MACE-MPA-0 (machine-learned potential) predicts that iron in Fm-3m, #225 has a cell volume V of 41.19 Å³ and a number of atoms in the cell of 4.